DFT results

Q: What does r2SCAN+rVV10 give for rock-salt CaS (Fm-3m, #225)?
A: The mass density is 2.62 g/cc, the energy relative to competing phases is -399 meV per atom and the E_coh per atom is 5.13 eV per atom.
As measured, it has a density of 2.59 g/cm³ (cubic, 298 K) and a cohesive energy of 222 kcal/mol, or 4.81 eV per atom.

Task: estimate the r²SCAN result for ScCoP (Pnma) (no spin).
Answer: mass density 5.53 g/cc, E_coh per atom 5.17 eV per atom and total DOS at the Fermi energy 0.747 per eV per atom

Task: estimate the r²SCAN result for CaMnGe (P-62m).
Answer: mass density 4.42 g/cc, energy relative to competing phases 100 meV per atom, E_coh per atom 3.58 eV per atom and total DOS at the Fermi energy 0.05 per eV per atom

Q: What does r²SCAN give for chalcopyrite MnGeP2?
A: The mass density is 3.82 g/cc, the energy relative to competing phases is 57 meV per atom and the E_coh per atom is 3.74 eV per atom.

Task: estimate the r²SCAN result for ThPb3 (Pm-3m, #221).
Answer: mass density 12.09 g/cc, energy relative to competing phases 0 meV per atom, E_coh per atom 3.92 eV per atom and total DOS at the Fermi energy 0.76 per eV per atom
In the lab, ThPb3 (Pm-3m) shows a density of 12.38 g/cm³ (L12, 298 K, X-ray powder diffraction).

Q: What does r²SCAN give for ordered Sr0.5Ca0.5Zn (Pmmn, #59)?
A: The mass density is 3.72 g/cc, the energy relative to competing phases is 26 meV per atom, the E_coh per atom is 1.92 eV per atom and the total DOS at the Fermi energy is 0.84 per eV per atom.

Task: estimate the r²SCAN result for Mg(ClO4)2 (P-3).
Answer: mass density 2.50 g/cc, energy relative to competing phases 81 meV per atom and E_coh per atom 2.99 eV per atom
Experiment gives Mg(ClO4)2 (P21/c) a density of 2.6 g/cm³ (298 K).

Q: What does r2SCAN+rVV10 give for BaPdTeO5 (Imma)?
A: The mass density is 6.56 g/cc, the energy relative to competing phases is -12 meV per atom and the E_coh per atom is 4.59 eV per atom.

Task: estimate the r2SCAN+rVV10 result for ordered Ga0.75Al0.25 (Cm, #8).
Answer: mass density 5.14 g/cc, energy relative to competing phases 32 meV per atom, E_coh per atom 3.18 eV per atom and total DOS at the Fermi energy 0.13 per eV per atom

Task: estimate the r²SCAN result for TiCu5 (F-43m, #216).
Answer: mass density 8.10 g/cc, energy relative to competing phases 61 meV per atom, E_coh per atom 4.04 eV per atom and total DOS at the Fermi energy 0.84 per eV per atom

Task: estimate the r2SCAN+rVV10 result for LaNi2P2 (I4/mmm, #139).
Answer: mass density 6.92 g/cc, energy relative to competing phases 11 meV per atom, E_coh per atom 5.30 eV per atom and total DOS at the Fermi energy 0.37 per eV per atom

Task: estimate the r²SCAN result for Ti2H3 (Pn-3m).
Answer: mass density 3.95 g/cc, energy relative to competing phases 7 meV per atom, E_coh per atom 3.76 eV per atom and total DOS at the Fermi energy 0.59 per eV per atom

Task: estimate the GGA-PBE result for Ag3VO4 (I-42m).
Answer: mass density 5.78 g/cc, energy relative to competing phases 37 meV per atom and E_coh per atom 4.26 eV per atom

Task: estimate the r2SCAN+D4 result for Ge2Cl (P-3m1).
Answer: mass density 3.84 g/cc and energy relative to competing phases 37 meV per atom

Task: estimate the r2SCAN+rVV10 result for AuInS2 (R-3m, #166).
Answer: mass density 6.67 g/cc, energy relative to competing phases -5 meV per atom and E_coh per atom 3.66 eV per atom

Q: What does r²SCAN give for V2OsIr2Zn (P-4m2)?
A: The mass density is 15.06 g/cc, the E_coh per atom is 5.91 eV per atom and the total DOS at the Fermi energy is 0.57 per eV per atom.